According to PET-MAD-S 1.6 (machine-learned potential), AsNa3S4 (space group #217) has a unit cell volume (Z = 2) of 349.9 Å³.

At the optB88-vdW level, InIrRhTi (space group #119) shows a unit cell volume (8 atoms) of 128.4 Å³.

At the DFT (LDA) level, Ru2TaTi (space group #123) shows a unit cell volume (4 atoms) of 57.99 Å³.

According to DFT-HSE06, Pd3TaTi4 (space group #123) has a unit cell volume (Z = 1) of 127.8 Å³.

According to DFT-r2SCAN, GaMg2Pd2 (space group #71) has a unit cell volume of 173.0 Å³ and a number of atoms in the cell of 10.

At the DFT-PBEsol level, As4GeHg2Si (space group #82) shows a unit cell volume of 391.5 Å³ and a number of formula units Z of 2.

At the DFT-PBEsol level, Fe (space group Fm-3m) (remark: doubtful) shows a unit cell volume of 39.38 Å³ and a number of atoms in the cell of 4.

At the revPBE level, Ni3Ta (space group #225) shows a unit cell volume (Z = 4) of 204.5 Å³.

At the PET-MAD-S 1.6 (machine-learned potential) level, Ag2W3 (space group #69) shows a unit cell volume of 328.8 Å³, a number of formula units Z of 4 and a volume per atom of 16.44 Å³.

According to DFT-r2SCAN, K4Na6Ba2O7 (space group P-3m1) has a unit cell volume (19 atoms) of 341.2 Å³ and a volume per atom of 17.96 Å³.

According to rVV10, Au2H2SeS (space group Cm) has a unit cell volume (12 atoms) of 238.8 Å³.

At the DFT-HSE06 level, HgSeSn3Te3 (space group #38) shows a unit cell volume of 505.5 Å³, a number of formula units Z of 2 and a volume per atom of 31.60 Å³.

According to MS2, BaHg2P2Sr (space group #164) has a unit cell volume of 160.6 Å³ and a number of formula units Z of 1.

According to LAK, AlIr2Ti (space group #225) has a unit cell volume of 233.1 Å³, a number of formula units Z of 4 and a volume per atom of 14.57 Å³.

At the DFT (LDA) level, As3Mg6P (space group #166) shows a unit cell volume (hexagonal axes) of 682.7 Å³ and a number of formula units Z of 3.

According to rev-vdW-DF2, (AsF5)15(COF4) (space group Pm) has a unit cell volume (96 atoms) of 1464 Å³.

At the r²SCAN+D4 level, Ag2In (space group #8) shows a unit cell volume (12 atoms) of 226.0 Å³.

According to DFT-r2SCAN, delafossite CuO2Y (space group #166) has a unit cell volume (hexagonal axes) of 183.7 Å³, a number of atoms in the cell of 12 and a volume per atom of 15.31 Å³.

At the DFT-r2SCAN level, Y2AuP2O (space group C2/m) shows a unit cell volume (Z = 4) of 448.6 Å³.

According to SevenNet-l3i5 (machine-learned potential), Hf2N4TaZr (space group #119) has a unit cell volume (Z = 2) of 185.2 Å³ and a volume per atom of 11.57 Å³.

According to DFT-r2SCAN, Al5RhZr (space group #123) has a unit cell volume (Z = 1) of 117.7 Å³.

At the SOGGA level, Ti4ZnInO2 (space group P-6m2) shows a unit cell volume (8 atoms) of 106.1 Å³.

According to DFT-PBEsol, GeSn2N4 (space group Pm) has a unit cell volume (Z = 2) of 207.6 Å³.

According to PET-OMat-S (machine-learned potential), MoN4W3 (space group #31) has a unit cell volume of 164.9 Å³ and a number of formula units Z of 2.